{"compound": "monoclinic ZrTeS2", "space_group": "Pm", "method": "r2SCAN+D3(BJ)", "distance from sulfur to the closest atom in its first coordination shell [angstrom]": 2.061, "distance from sulfur to the furthest atom in its first coordination sphere [angstrom]": 3.115}